- Fe7Co in P4/mmm: r²SCAN unit cell volume (8 atoms) 92.72 Å³
- FePt4Pd4 in I4/mmm: PET-OMat-S (machine-learned potential) cell volume 269.5 Å³, number of atoms in the cell 18
- In4HfZrSi2O14 in Cm: PBE cell volume V (44 atoms) 622.7 Å³
- Na3BO3 in P-1: r²SCAN unit cell volume (14 atoms) 163.8 Å³
- VS2 in P42/mnm: PBEsol volume of the unit cell (Z = 2) 100.1 Å³, volume per atom 16.69 Å³
- La2Co4SiGe3 in Amm2: PBEsol (remark: doubtful: it relaxed to a cell whose proportions differ from the given one's by over 8%) cell volume V 326.1 Å³, number of formula units Z 2
- BaTiO3 in R-3: PET-OMat-S (machine-learned potential) conventional cell volume (hexagonal axes, Z = 6) 446.5 Å³
- Hf2O in P-3m1: LAK unit cell volume 47.02 Å³, number of atoms in the cell 3, volume per atom 15.67 Å³
- ZrSi4C3Ge2 in Imm2: LDA unit cell volume 290.2 Å³, number of formula units Z 2, volume per atom 14.51 Å³
- Mg3Ag6Ga in P21/m: r²SCAN volume of the conventional unit cell (Z = 2) 350.8 Å³, volume per atom 17.54 Å³
- 6H-RbMgH3: r²SCAN unit cell volume 428.4 Å³, number of atoms in the cell 30
- Ta3Cr2 in I4/mmm: PBEsol volume of the unit cell 150.2 Å³, number of atoms in the cell 10, volume per atom 15.03 Å³
- Cu7Ag3 in P4/mmm: r²SCAN unit cell volume (10 atoms) 132.2 Å³
- NaBeAs in P-6m2: PBEsol unit cell volume 56.57 Å³, number of atoms in the cell 3
- Ta2GaC MAX phase in P63/mmc: PET-OMat-S (machine-learned potential) conventional cell volume (8 atoms) 115.7 Å³, volume per atom 14.46 Å³
- Ag16Zn8GeSi7Se32 in I-4: r2SCANh unit cell volume 3099 Å³, number of formula units Z 2
- CsRbIn2Cl6 in F-43m: PBEsol volume of the conventional unit cell 1280 Å³, number of atoms in the cell 40
- Ag2CuIn2 in I4/mmm: r²SCAN volume of the unit cell (Z = 2) 190.0 Å³
- Ba2In2AsP in Pmn21: PBEsol volume of the unit cell 360.3 Å³, number of atoms in the cell 12, volume per atom 30.03 Å³
- Cu2Si in Fm-3m: PET-OMat-S (machine-learned potential) volume of the unit cell 168.8 Å³, number of formula units Z 4
- ZrTaC in C2/m: HSE06 conventional cell volume 184.0 Å³, number of atoms in the cell 12, volume per atom 15.33 Å³
- CoNiSi4 in P4/mmm: PBE cell volume V (Z = 1) 78.46 Å³
- Cu2ReCl6 in C2/c: r²SCAN volume of the unit cell 801.7 Å³, number of atoms in the cell 36, volume per atom 22.27 Å³
- Rb2PbBr4 in C2/m: r²SCAN unit-cell volume (Z = 2) 524.8 Å³